DFT (r2SCAN) gives cubic NpSn3 intermetallic (Pm-3m, no. 221) a volume of the unit cell of 102.6 Å³ and a number of formula units Z of 1.

PET-OMAD-S (machine-learned potential) gives HfTaN2 (P-6m2) a volume of the unit cell of 43.41 Å³, a number of formula units Z of 1 and a volume per atom of 10.85 Å³.

DFT-PBE predicts that cubic PbHfMoO6 (lead hafnium molybdenum oxide) (F-43m, no. 216) has a volume of the unit cell of 513.3 Å³ and a number of atoms in the cell of 36.

r2SCAN+D4 predicts that triclinic PtXeF6 (P-1, no. 2) has a volume of the unit cell of 268.0 Å³ and a number of formula units Z of 2.